* AlCsSe$_{2}$ (110) (C2/c): r²SCAN+rVV10 surface energy per unit area 0.42 J/m²